Formula; Space group; Functional; Result
TiTa2VC4; P2/m; r2SCAN + SOC; "V orbital moment for magnetization along the b axis 0.002 Bohr magnetons; m_orb(V) for M ∥ [0.07 0 1] 0.001 Bohr magnetons"
Nb₂FeAl₃; P6₃/mmc; r2SCAN + SOC; "m_orb(Nb) for M ∥ c 0.001 Bohr magnetons; m_orb(Fe) for M ∥ c 0.073 Bohr magnetons; orbital moment of Nb for a-axis magnetisation -0.002 Bohr magnetons"
MoCrP; Pnma; r2SCAN + SOC; "Mo orbital moment for magnetization along the b axis -0.001 Bohr magnetons; orbital moment of Mo for a-axis magnetisation -0.005 Bohr magnetons"
LiTiTe2; P-3m1; r2SCAN + SOC; orbital moment of Ti for a-axis magnetisation -0.020 Bohr magnetons